DFT results

AsCHf4 (No. 109) by MS0 -> unit-cell volume (24 atoms) 462.7 Å³